DFT-HSE06 run on ScP3O9 [Cc, No. 9] finished: calculated band gap = 7.34 eV
r²SCAN+rVV10 shifted to the HSE06 gap run on RbTl2NpCl6 [R3] finished: refractive index at long wavelengths = 1.75, electronic permittivity = 3.05, refractive index at 589 nm = 1.78, birefringence at long wavelengths = 0.005, birefringence at 589 nm = 0.003, Abbe number = 35